Within DFT (PBEsol), cubic YGe$_3$ in Pm$\bar{3}$m, #221 is found to have a cell volume V of 77.15 Å³ and a number of atoms in the cell of 4.
monoclinic Ni$_3$(PO$_4$)$_2$ in P2$_1$/c, #14 was studied in r2SCAN meta-GGA, where its cell volume V equals 306.0 Å³ and its number of atoms in the cell equals 26.
Within DFT-LDA, cubic Ir$_2$TiGa in Fm$\bar{3}$m, #225 is found to have a cell volume V of 223.8 Å³, a number of atoms in the cell of 16 and a volume per atom of 13.99 Å³.
Within DFT (PBEsol), trigonal NbSi$_7$C$_8$ in P3m1, #156 is found to have a cell volume V (16 atoms) of 173.3 Å³.
Within PET-MAD-S 1.6 (machine-learned potential), cubic K2SnCl6 in Fm-3m is found to have a cell volume V of 1001 Å³ and a number of formula units Z of 4.
Within DFT (PBEsol), tetragonal WGeO$_4$ in I$\bar{4}$m2, #119 is found to have a cell volume V (12 atoms) of 166.3 Å³.
Within PET-OMat-S (machine-learned potential), tetragonal MgCu$_2$O$_4$ in I4$_1$/a, #88 is found to have a cell volume V (Z = 4) of 278.4 Å³ and a volume per atom of 9.945 Å³.
Within PET-MAD-S 1.6 (machine-learned potential), orthorhombic Hf$_2$NbTa$_2$C$_5$ in Imm2, #44 is found to have a cell volume V (Z = 2) of 232.3 Å³ and a volume per atom of 11.62 Å³.
monoclinic NiNbO$_4$ in P2/c, #13 was studied in r2SCAN+rVV10, where its cell volume V (12 atoms) equals 122.1 Å³ and its volume per atom equals 10.18 Å³.
monoclinic K$_2$Na$_3$GaBr$_6$ in C2/m, #12 was studied in r2SCAN+rVV10, where its cell volume V (24 atoms) equals 704.2 Å³.
Within HSE06 hybrid DFT, rhombohedral Tl$_2$SrO$_2$ in R$\bar{3}$m, #166 is found to have a cell volume V (hexagonal axes) of 324.6 Å³, a number of atoms in the cell of 15 and a volume per atom of 21.64 Å³.
rhombohedral TiVMo$_2$O$_6$ in R3, #146 was studied in DFT (PBEsol) (remark: doubtful: it relaxed to a cell whose proportions differ from the given one's by over 8%), where its cell volume V (hexagonal axes) equals 304.9 Å³, its number of atoms in the cell equals 30 and its volume per atom equals 10.16 Å³.
FePt3Mg2 in P4/mmm was studied in HSE06 hybrid DFT, where its cell volume V equals 90.99 Å³, its number of atoms in the cell equals 6 and its volume per atom equals 15.16 Å³.
orthorhombic TiNbAl$_2$ in Pmn2$_1$, #31 was studied in HSE06 hybrid DFT, where its cell volume V (8 atoms) equals 129.8 Å³.
tetragonal NbN in I4$_1$md, #109 was studied in r2SCAN meta-GGA, where its cell volume V (8 atoms) equals 86.96 Å³.
rhombohedral Ta$_8$Ir$_8$Cu$_3$Ga$_3$Sn$_5$ in R3m, #160 was studied in r2SCAN meta-GGA, where its cell volume V (hexagonal axes) equals 1417 Å³ and its number of formula units Z equals 3.
cubic SrLaZnIn in F$\bar{4}$3m, #216 was studied in r2SCAN+SOC, where its cell volume V equals 484.2 Å³, its number of atoms in the cell equals 16 and its volume per atom equals 30.26 Å³.
Sn8S3Se4Te in P4/mmm was studied in r2SCAN meta-GGA, where its cell volume V equals 429.9 Å³ and its number of atoms in the cell equals 16.
Within optB86b-vdW, tetragonal YSc$_2$GaC in P4/mmm, #123 is found to have a cell volume V of 96.40 Å³ and a number of formula units Z of 1.
A15 Mo$_3$Sn was studied in OFR2, where its cell volume V equals 130.6 Å³, its number of atoms in the cell equals 8 and its volume per atom equals 16.32 Å³.
Within DFT (PBEsol), MgZn2Te3 in Cmc21 is found to have a cell volume V of 712.3 Å³ and a number of formula units Z of 4.
orthorhombic Si$_5$C$_3$Ge$_2$ in Imm2, #44 was studied in GFN1-xTB (tight binding) (remark: doubtful: it relaxed to a cell whose proportions differ from the given one's by over 8%), where its cell volume V equals 313.4 Å³ and its number of atoms in the cell equals 20.
rhombohedral GeBi$_2$Te$_4$ in R3m, #160 was studied in rev-vdW-DF2, where its cell volume V (hexagonal axes) equals 684.1 Å³, its number of formula units Z equals 3 and its volume per atom equals 32.58 Å³.
Within DFT (PBEsol), tetragonal SiO$_2$ in I$\bar{4}$m2, #119 is found to have a cell volume V of 632.1 Å³ and a number of formula units Z of 10.